Computed values

iron silicide Fe5Si (P4/mmm) by DFT-r2SCAN -> net magnetic moment μ 2.05 μB per atom
FeMn3Ni3 intermetallic (R3m), cell parameters taken from FePt3Ni3 by DFT-r2SCAN -> electronic DOS in a window of about ±0.2 eV centered on the Fermi energy 0.866 states/eV per atom, degree of spin polarisation around EF -56.89 %, maximum local spin moment 3.600 μ_B
GdBi2O4Br (P4/mmm), temp. 600 K by DFT-r2SCAN -> κph ∥ a 4.3 W/mK, lattice thermal conductivity κl in the b direction 4.3 W/mK, κL,c 0.75 W/mK
yttrium niobium germanide YNbGe (P4/nmm) by r2SCAN+rVV10 -> maximum atomic magnetic moment μ_max 0.22 μ_B, saturation magnetic polarisation Js 0.13 T, absolute DOS spin polarization at EF 38 %, ferromagnetic stabilization energy relative to the lowest competing magnetic order 8 meV per magnetic atom
zirconium titanium tin selenide ZrTi2Sn2Se10, neutral Va_{Ti} in a sheet, 30-atom simulation cell by DFT-PBEsol (remark: doubtful) -> electron work function 5.55 eV
Rh5Ga2Al intermetallic (Pbam) by DFT-r2SCAN -> hyperbolic bandwidth 0.00 eV, average interband ε₂ between 800 and 2500 nm 53
magnesium zirconium titanium oxide Mg2ZrTi3O10 (Cm) by DFT-PBEsol -> low-frequency dielectric constant 23.4
tungsten iron boride WFe22B6 (F-43m) by r2SCAN, for the best-conducting or the mean polarisation (remark: above a zero of ε1 at 0.88 eV that is too damped to count) -> lowest plasmon energy for the electric field along the most conductive direction or averaged over directions 22.50 eV
trisodium orthovanadate (Pmn2_1) by DFT-r2SCAN -> modulus of elasticity in shear 17 GPa, Young's modulus (Y) 47 GPa
gallium vanadium oxide Ga2V2O7 (C2/m), (010) face, 8.5-Å-thick slab by DFT-r2SCAN -> net magnetic moment μ 0.18 μB per atom
Fr2OsBrClF4 (Fmm2) by DFT-r2SCAN -> formation energy per atom -2.09 eV per atom
Zr0.75Mn0.25O2 (P21/c), random alloy by DFT-r2SCAN -> formation energy per atom -3.24 eV per atom
rock-salt indium monophosphide (Fm-3m) by DFT-HSE06 -> electronic DOS in a window of about ±0.2 eV centered on the Fermi energy 0.444 states/eV per atom, average vF 7.549 10⁵ m/s
SnVO(PO4) (P-1) by r2SCAN+U -> electric field gradient Vzz at Sn -28.5 ×10²¹ V/m², ηQ(Sn) 0.43, electric field gradient Vzz at V -6.66 ×10²¹ V/m², ηQ(V) 0.14, magnitude of CQ(V) 8.37 MHz, V NQR frequency ν_NQR (highest line) 1.79 MHz
In3GaN2As2 (Cm), (010)-plane biaxial strain: +0.5% by DFT-r2SCAN -> frequency of the lowest Γ-point optical mode (negative values denote imaginary frequencies) 49.51 cm⁻¹
manganese tungsten oxide (P2/c) by r2SCAN+U -> Mn 3d orbital occupancy per atom 5.1, band center ε_3d − E_VBM of occupied Mn states -2.17 eV, W 5d orbital occupancy per atom 3.0, band center ε_5d − E_VBM of occupied W states -5.27 eV, O 2p orbital occupancy per atom 4.9, band center ε_2p − E_VBM of occupied O states -3.79 eV
Y2O2ClBr (P4mm) by DFT-PBEsol -> low-frequency dielectric constant 15.0
Ca8P5Se (I-4) by r2SCAN+rVV10 -> net magnetic moment μ 0.00 μB per atom
hafnium tungsten oxide HfW2O6 (P2_1/c) by DFT-r2SCAN -> cell volume per atom 11.5 A^3/atom
hafnium nickel aluminum antimonide Hf2Ni2AlSb (I-42d), mobile holes (h⁺) by HSE06 with spin–orbit coupling -> (S²σ/τ)_max at T = 300 K 18 ×10¹⁰ W/(m K² s), (S²σ/τ)_max at T = 600 K 42 ×10¹⁰ W/(m K² s), (S²σ/τ)_max at T = 900 K 53 ×10¹⁰ W/(m K² s)
magnesium manganese telluride Mg2MnTe3 (Cc), temp. 300 K by r2SCAN+rVV10 -> frequency at 50% cumulative lattice thermal conductivity 30 cm⁻¹, frequency at 90% cumulative lattice thermal conductivity 63 cm⁻¹
MgHg2Zn2Te5 (R3m), on the lattice of CdHg2Zn2Te5 by DFT-HSE06 -> calculated bandgap energy 1.03 eV
barium aluminum antimonide Ba2AlSb2 (Ibam) by r2SCAN+rVV10 (remark: metallic, and in good metals electrons carry most of the heat) -> Pugh ratio (K/G) 2.12, longitudinal speed of sound 3.35 km/s, transverse elastic wave velocity vt 1.81 km/s, average elastic wave velocity vm 2.02 km/s, TD 181 K, κph,min 0.35 W/mK
Y3Pt2Zn9 (Immm) by DFT-r2SCAN -> hyperbolic bandwidth 0.00 eV, average interband ε₂ between 800 and 2500 nm 51